{"formula": "CeHf3O8", "sg": "P-1", "xc": "r2SCAN", "binding energy E_b of the Frohlich hole polaron [meV]": 287}